Calculated properties

r²SCAN+rVV10 predicts that Br1 I2 Sb1 Yb3 (No. 123) has an energy above the convex hull of 29 meV per atom, an energy of cohesion of 3.61 eV per atom, a N(E<sub>F</sub>) of 0.11 per eV per atom, a γ<sub>band</sub> of 1.75 mJ/(mol K²), a volumetric mass density of 6.93 g/cm³ and a ΔE<sub>f</sub> with SOC of -1.578 eV per atom. r²SCAN+rVV10 predicts that melt-quenched amorphous Zr<sub>0.62</sub>Ti<sub>0.38</sub>O<sub>2</sub> (remark: a learned potential made the glass) has a vibrational contribution to the entropy at 300 K of 2.15 k_B per atom and a ZPE of 71.0 meV per atom. PBEsol with the coupling to phonons predicts that niobium(II) oxide (NbO) (No. 221) has a γ of 2.65 mJ/(mol K²). When it is measured, the Sommerfeld coefficient is 2.48 mJ/(mol K²) (ordered defect NaCl). r²SCAN gives Au1 Ga2 Ni1 Rh4 (No. 123) an energy above the convex hull of 102 meV per atom, an energy of cohesion of 4.74 eV per atom, a N(E<sub>F</sub>) of 0.65 per eV per atom, a γ<sub>band</sub> of 12.32 mJ/(mol K²), a volumetric mass density of 12.04 g/cm³ and a ΔE<sub>f</sub> with SOC of -0.306 eV per atom. PBEsol+DMFT gives Cd1 Cu2 S2 Se2 V1 (No. 42) a linear specific heat coefficient γ of 37.480 mJ/(mol K²). r²SCAN predicts that Hf2ZrBi (P21/m) has an energy above the convex hull of 0.0 meV per atom, an energy of cohesion of 5.43 eV per atom, a N(E<sub>F</sub>) of 0.81 per eV per atom, a γ<sub>band</sub> of 7.64 mJ/(mol K²), a volumetric mass density of 11.61 g/cm³ and a ΔE<sub>f</sub> with SOC of -0.235 eV per atom. r²SCAN gives Cs1 Dy1 Mo2 O8 (No. 13) a constant-volume heat capacity at 50 K of 62 J/(mol K), a constant-volume heat capacity at 100 K of 122 J/(mol K), a constant-volume heat capacity at 200 K of 191 J/(mol K), a constant-volume heat capacity at 298 K of 228 J/(mol K), a constant-volume heat capacity at 600 K of 274 J/(mol K) and a constant-volume heat capacity at 1000 K of 289 J/(mol K). r²SCAN predicts that Mg4Pt7Si6 (Im-3m) has an energy above the convex hull of 0.0 meV per atom, an energy of cohesion of 5.21 eV per atom, a N(E<sub>F</sub>) of 0.13 per eV per atom, a γ<sub>band</sub> of 5.1 mJ/(mol K²), a volumetric mass density of 10.4 g/cm³ and a ΔE<sub>f</sub> with SOC of -0.806 eV per atom. r²SCAN gives Ba1 Ir1 O6 Te1 (No. 149) a vibrational entropy at 50 K of 20.7 J/(mol K), a vibrational entropy at 100 K of 58.5 J/(mol K), a vibrational entropy at 200 K of 130.5 J/(mol K), a vibrational entropy at 298 K of 191.7 J/(mol K), a vibrational entropy at 600 K of 325.8 J/(mol K) and a vibrational entropy at 1000 K of 435.6 J/(mol K). r²SCAN gives Eu1 N2 Sr1 Zn1 (No. 107) an energy above the convex hull of 30 meV per atom, an energy of cohesion of 3.80 eV per atom, a N(E<sub>F</sub>) of 0.44 per eV per atom, a γ<sub>band</sub> of 5.20 mJ/(mol K²) and a volumetric mass density of 6.15 g/cm³. r²SCAN predicts that Al1 Cu2 Ru1 Sc4 (No. 166) has an energy above the convex hull of 17 meV per atom, an energy of cohesion of 4.65 eV per atom, a N(E<sub>F</sub>) of 0.56 per eV per atom, a γ<sub>band</sub> of 10.64 mJ/(mol K²) and a volumetric mass density of 5.17 g/cm³. r²SCAN+rVV10 gives Cs3Nb2Br9 (P63/mmc) a constant-volume heat capacity at 50 K of 190 J/(mol K), a constant-volume heat capacity at 100 K of 280 J/(mol K), a constant-volume heat capacity at 200 K of 328 J/(mol K), a constant-volume heat capacity at 298 K of 339 J/(mol K), a constant-volume heat capacity at 600 K of 347 J/(mol K) and a constant-volume heat capacity at 1000 K of 349 J/(mol K). a learned potential, harmonic, on a structure that the potential relaxed and DFT didn't predicts that N1 Ru1 Sc1 (No. 51) has a MLIP ratio of the top to the bottom of the first phonon gap (1 if gapless) of 1, a MLIP zero-point energy E<sub>ZPE</sub> of 60.4 meV per atom and a vibrational entropy at 298 K from a machine-learning potential of 58.8 J/(mol K). a learned potential, quasi-harmonic to first order, at constant pressure, without any electrons' part, on a structure that the potential relaxed and DFT didn't predicts that zirconium(IV) silicate (ZrSiO<sub>4</sub>) (No. 141) has a constant-pressure heat capacity at 300 K from a machine-learning potential of 98.4 J/(mol K). Measurements on it find a heat capacity of 98.4 J/(mol K) (zircon, 298 K). PBEsol+DMFT gives TiCd (P4/nmm) a linear specific heat coefficient γ of 3.622 mJ/(mol K²). PBEsol+DMFT predicts that Rb1 Ru1 S2 (No. 15) (at 1.5 GPa) has a linear specific heat coefficient γ of 5.596 mJ/(mol K²). r²SCAN+U gives Ca3 Mn2 O12 V3 (No. 230) an energy above the convex hull of 0.0 meV per atom, a N(E<sub>F</sub>) of 0.30 per eV per atom, a γ<sub>band</sub> of 14.0 mJ/(mol K²) and a volumetric mass density of 3.89 g/cm³. r²SCAN predicts that post-perovskite CaRhO<sub>3</sub> has an energy above the convex hull of 0.0 meV per atom, an energy of cohesion of 5.13 eV per atom, a N(E<sub>F</sub>) of 0.29 per eV per atom, a γ<sub>band</sub> of 3.45 mJ/(mol K²) and a volumetric mass density of 5.72 g/cm³. r²SCAN predicts that B2 Fe3 Zn1 (No. 12) has an energy above the convex hull of 42 meV per atom, an energy of cohesion of 4.81 eV per atom, a N(E<sub>F</sub>) of 0.42 per eV per atom, a γ<sub>band</sub> of 5.94 mJ/(mol K²) and a volumetric mass density of 7.31 g/cm³. r²SCAN predicts that As2 Hf3 P2 Zr1 (No. 156) has an energy above the convex hull of 0.0 meV per atom, an energy of cohesion of 6.05 eV per atom, a N(E<sub>F</sub>) of 0.24 per eV per atom, a γ<sub>band</sub> of 4.56 mJ/(mol K²), a volumetric mass density of 9.21 g/cm³ and a ΔE<sub>f</sub> with SOC of -1.390 eV per atom. r²SCAN predicts that Cu3Sb with Pt on 4 of 18 Cu sites and Bi on 2 of 6 Sb sites (remark: it fails the test of stability) has a relative volume of formation of -10.2 %, an energy of formation ΔE<sub>f</sub> of -0.00450 eV/atom and a signed distance to the convex hull of competing phases (negative if stable) of 0.19 eV/atom. PET-OMAD-S (machine-learned potential) gives S1 Se3 Sr4 (No. 123) a S(298.15 K) of 315.76 J/(mol K). PBEsol+DMFT predicts that fluorite-type nickel disilicide (NiSi2) (uniaxially strained by +1% along [110]) has a linear specific heat coefficient γ of 2.133 mJ/(mol K²). r²SCAN gives trisodium hexachlororhodate (Na3RhCl6) (P-31c) a vibrational entropy at 50 K of 42 J/(mol K), a vibrational entropy at 100 K of 119 J/(mol K), a vibrational entropy at 200 K of 250 J/(mol K), a vibrational entropy at 298 K of 340 J/(mol K), a vibrational entropy at 600 K of 508 J/(mol K) and a vibrational entropy at 1000 K of 634 J/(mol K). PBEsol+DMFT predicts that 3R-niobium(IV) sulfide (NbS2) (ε<sub>biax</sub> = +0.5% in the (0001) plane) has a linear specific heat coefficient γ of 7.650 mJ/(mol K²). In the lab, unstrained NbS2 (2H, P63/mmc) shows a Sommerfeld coefficient of 18 mJ/(mol K²) (approximate value). r²SCAN gives La1 Mg3 Pt1 (No. 11) an energy above the convex hull of 56 meV per atom, an energy of cohesion of 3.50 eV per atom, a N(E<sub>F</sub>) of 0.46 per eV per atom, a γ<sub>band</sub> of 5.45 mJ/(mol K²), a volumetric mass density of 5.68 g/cm³ and a ΔE<sub>f</sub> with SOC of -0.541 eV per atom. r²SCAN gives Au4 Ba1 Sn12 (No. 204) an energy above the convex hull of 0.0 meV per atom, an energy of cohesion of 3.46 eV per atom, a N(E<sub>F</sub>) of 0.33 per eV per atom, a γ<sub>band</sub> of 13.1 mJ/(mol K²), a volumetric mass density of 8.64 g/cm³ and a ΔE<sub>f</sub> with SOC of -0.243 eV per atom. r²SCAN predicts that Mo1 Ta1 Ti1 (No. 8) has an energy above the convex hull of 34 meV per atom, an energy of cohesion of 6.19 eV per atom, a N(E<sub>F</sub>) of 1.13 per eV per atom, a γ<sub>band</sub> of 8.01 mJ/(mol K²), a volumetric mass density of 10.75 g/cm³ and a ΔE<sub>f</sub> with SOC of -0.103 eV per atom. PBEsol+DMFT predicts that MoSi2-type Ti<sub>2</sub>Zn (No. 139) has a linear specific heat coefficient γ of 8.715 mJ/(mol K²). r²SCAN predicts that cubic nickel diselenide (NiSe2) has a constant-volume heat capacity at 50 K of 19.8 J/(mol K), a constant-volume heat capacity at 100 K of 48.6 J/(mol K), a constant-volume heat capacity at 200 K of 66.3 J/(mol K), a constant-volume heat capacity at 298 K of 70.8 J/(mol K), a constant-volume heat capacity at 600 K of 73.8 J/(mol K) and a constant-volume heat capacity at 1000 K of 74.4 J/(mol K). When it is measured, the heat capacity is 18.04 cal/(mol K) (298 K). r²SCAN gives Ru4 Si3 (No. 62) a constant-volume heat capacity at 50 K of 25.2 J/(mol K), a constant-volume heat capacity at 100 K of 78.4 J/(mol K), a constant-volume heat capacity at 200 K of 135.1 J/(mol K), a constant-volume heat capacity at 298 K of 154.7 J/(mol K), a constant-volume heat capacity at 600 K of 169.4 J/(mol K) and a constant-volume heat capacity at 1000 K of 172.9 J/(mol K). r²SCAN predicts that CoSnS (P21/c) has a constant-volume heat capacity at 50 K of 12.9 J/(mol K), a constant-volume heat capacity at 100 K of 36.0 J/(mol K), a constant-volume heat capacity at 200 K of 59.1 J/(mol K), a constant-volume heat capacity at 298 K of 66.9 J/(mol K), a constant-volume heat capacity at 600 K of 72.6 J/(mol K) and a constant-volume heat capacity at 1000 K of 74.1 J/(mol K).